HISS run on monoclinic BaCdLaSrTe₄ in P2/m finished: volume = 35.9 Å³/atom
r²SCAN+rVV10 run on orthorhombic BiCLa₃ in Cmmm finished: band centre from the Fermi level (filled shells, Bi 6s) = -10.97 eV, electrons per atom (filled shells, Bi 6p) = 3.6, band centre from the Fermi level (filled shells, Bi 6p) = -2.59 eV
r²SCAN run on monoclinic TiTaNb₄ intermetallic in C2/m finished: electrons per atom (filled shells, Ti 3d) = 2.8, band centre from the Fermi level (filled shells, Ti 3d) = -1.18 eV, electrons per atom (filled shells, Ta 5d) = 3.9, band centre from the Fermi level (filled shells, Ta 5d) = -1.69 eV, electrons per atom (filled shells, Nb 4d) = 4.3, band centre from the Fermi level (filled shells, Nb 4d) = -1.65 eV
r²SCAN+SOC run on orthorhombic Sc₂Pd₂AgAu intermetallic in Amm2 finished: density of states within about 0.2 eV of the Fermi level = 0.561 states/eV per atom
HSE run on Ge2Se5 in C2/m finished: computed smallest direct gap = 1.680 eV
MS2 run on orthorhombic VTiTaSi₃ (vanadium titanium tantalum silicide) in Imm2 finished: computed band gap = 0.00 eV
r²SCAN+rVV10 run on MnSb2S4 in C2/m, 121Sb Mössbauer spectrum finished: isomer shift against InSb (Sb) = -5.98 mm/s, quadrupole coupling (Sb) = 9.09 mm/s, field gradient Vzz (Sb) = -20.7 ×10²¹ V/m², field gradient's asymmetry (Sb) = 0.15
DD-RSH-CAM run on wurtz-stannite Cu₂MgSe₄Si, V_Se center, position 2a, x/a = 0, y/b = 0.35, z/c = 0.89 (remark: further charges may be stable) finished: zero phonon line (electron capture at charge +1) = 2.15 eV, relaxation energy (electron capture at charge +1) = 1.06 eV, emission peak if radiative (electron capture at charge +1) = 1.09 eV, emission width at 300 K (electron capture at charge +1) = 0.58 eV
HSE06+SOC run on monoclinic Mg₃Hf₂TiN₆ (magnesium hafnium titanium nitride) in C2/m, holes finished: Seebeck coefficient at 900 K (doping 1e+18 per cm³) = 718 μV/K, Seebeck coefficient at 900 K (doping 1e+19 per cm³) = 520 μV/K, Seebeck coefficient at 900 K (doping 1e+20 per cm³) = 329 μV/K, Seebeck coefficient at 900 K (doping 1e+21 per cm³) = 162 μV/K
r²SCAN run on cubic ScFe₄In intermetallic in F4̄3m finished: wavelength (dip in reflectance) = 460 nm, reflectance (dip in reflectance) = 46 %
HSE run on bixbyite In2O3 in Ia-3, Zr on In's site next to interstitial H finished: binding energy (positive if they attract) (Fermi level at the host's own trapped hole's level) = -0.32 eV, binding energy (positive if they attract) (Fermi level at mid-gap) = -0.32 eV, binding energy (positive if they attract) (Fermi level at the conduction band's bottom) = -0.32 eV, binding energy (positive if they attract) (between neutral defects) = -0.32 eV
r²SCAN+rVV10 run on Ba2MnZrTe5 in Cmc21 finished: sizes of spin moments (with spin-orbit coupling, Mn) = 4.23 μB